Ag$_3$ZnGaAl [P2$_1$/m, #11] by DFT-r2SCAN -> hull distance 56 meV per atom, cohesive energy per atom 2.74 eV atom⁻¹, D(E$_F$) 0.27 per eV per atom, unrenormalised electronic heat capacity coefficient 3.78 mJ/(mol K²), mass density 8.23 g cm⁻³
Y3PtAg2In3 [P-62m] by DFT-r2SCAN -> hull distance 28 meV per atom, cohesive energy per atom 4.14 eV atom⁻¹, D(E$_F$) 0.52 per eV per atom, unrenormalised electronic heat capacity coefficient 11.07 mJ/(mol K²), mass density 8.30 g cm⁻³, formation energy per atom including spin-orbit coupling -0.696 eV atom⁻¹
Nb$_2$Si$_3$C$_5$ [I$\bar{4}$m2, #119] by PBEsol+DMFT -> coefficient of the T-linear term in the electronic heat capacity 6.34 mJ/(mol K²)
AgCoS$_2$ [P6$_3$/mmc, #194] by DFT-r2SCAN -> lattice vibrational entropy at 50 K 16.4 J/(mol K), lattice vibrational entropy at 100 K 38.0 J/(mol K), lattice vibrational entropy at 200 K 79.2 J/(mol K), lattice vibrational entropy at 298 K 111.6 J/(mol K), lattice vibrational entropy at 600 K 176.4 J/(mol K), lattice vibrational entropy at 1000 K 226.4 J/(mol K)
TiVMoAl [F$\bar{4}$3m, #216] by DFT-r2SCAN -> hull distance 28 meV per atom, cohesive energy per atom 4.94 eV atom⁻¹, D(E$_F$) 0.37 per eV per atom, unrenormalised electronic heat capacity coefficient 3.52 mJ/(mol K²), mass density 6.09 g cm⁻³
SrZn2Ti2O7 [Imm2] by DFT-r2SCAN -> lattice vibrational entropy at 50 K 17 J/(mol K), lattice vibrational entropy at 100 K 62 J/(mol K), lattice vibrational entropy at 200 K 161 J/(mol K), lattice vibrational entropy at 298 K 245 J/(mol K), lattice vibrational entropy at 600 K 426 J/(mol K), lattice vibrational entropy at 1000 K 572 J/(mol K)
NiSnF$_4$ [P$\bar{1}$, #2] by r2SCAN+U -> lattice vibrational entropy at 50 K 16.2 J/(mol K), lattice vibrational entropy at 100 K 49.8 J/(mol K), lattice vibrational entropy at 200 K 114.6 J/(mol K), lattice vibrational entropy at 298 K 163.8 J/(mol K), lattice vibrational entropy at 600 K 261.6 J/(mol K), lattice vibrational entropy at 1000 K 336.0 J/(mol K)
NaSrYH$_6$ [P3, #143] by r2SCAN, harmonic, at constant volume -> harmonic phonon specific heat C$_{ph}$ at 298 K using the r2SCAN functional 112.5 J/(mol K)